Simulation summary

Q: What does r2SCAN give for the (110) surface of L12 MnZn3 (space group Pm-3m) (ending in half a plane of Zn over MnZn)?
A: The moment within spheres of topmost atoms (Mn) is 3.92 μB.